{"formula": "Y2InSn3", "sg": "Cmmm", "xc": "r2SCAN", "formation energy per atom [eV atom⁻¹]": -0.62}
{"formula": "V4GeSiN2", "sg": "P-6m2, no. 187", "xc": "HSE06", "remark": "doubtful: it includes the strain energy of another functional's geometry", "formation energy per atom [eV atom⁻¹]": -0.78}